{"compound": "Cu4Ga", "space_group": "I4/m", "method": "DFT-r2SCAN", "density of electronic states g(E) within roughly 0.2 eV on either side of the Fermi level [states/eV per atom]": 0.289}
{"compound": "SrGa2As2", "space_group": "P2/m", "system": "Si on As's site, site 2m at 0.45 0 0.25", "method": "DFT-HSE06", "(0/-) CTL above the VBM [eV]": 0.01, "(0/-) CTL below the CBM [eV]": 0.81}
{"compound": "C8H16N2O8S2", "space_group": "P-1", "method": "r2SCAN+rVV10", "⟨V_Bader⟩(C) [Å³]": 6.1, "⟨V_Bader⟩(H) [Å³]": 3.9, "⟨V_Bader⟩(O) [Å³]": 15.6, "⟨V_Bader⟩(N) [Å³]": 11.6, "⟨V_Bader⟩(S) [Å³]": 27.9}
{"compound": "FeRhSbO6", "space_group": "P-31c", "method": "r2SCAN+U", "magnitude of the Fe spin magnetic moment with spin-orbit coupling [μB]": 4.05, "magnitude of the Rh spin magnetic moment with spin-orbit coupling [μB]": 0.44, "total spin moment M_spin with spin–orbit coupling (SOC) [μB per formula unit]": 0.98}
{"compound": "BaOs2O8", "space_group": "C2/m", "method": "r2SCAN+rVV10", "ΔE to next VB (same spin) [eV]": 0.00}
{"compound": "diamond (carbon)", "system": "interstitial Cu atom", "method": "DFT-HSE06", "(+/0) CTL above the VBM [eV]": 3.35, "(+/0) CTL below the CBM [eV]": 1.95, "(0/-) CTL above the VBM [eV]": 4.70, "(0/-) CTL below the CBM [eV]": 0.60}
{"compound": "Pt2SnSe6", "space_group": "C2/m", "system": "evaluated at temperature T = 600 K", "method": "r2SCAN+rVV10", "force from third-order IFCs as % of that from second-order IFCs at classical thermal displacements": 22, "four-phonon percentage of the total scattering rate of heat-carrying phonons": 11, "tunnelling contribution as a percentage of thermal conductivity": 1}
{"compound": "Be2Zn2TeSe3", "space_group": "C2", "method": "DFT-HSE06", "ω_max(Γ) of the simulation cell [cm^-1]": 505.1, "formation energy referenced to the I-42d phases of BeZnTe2 and BeZnSe2 [meV atom⁻¹]": 19.02}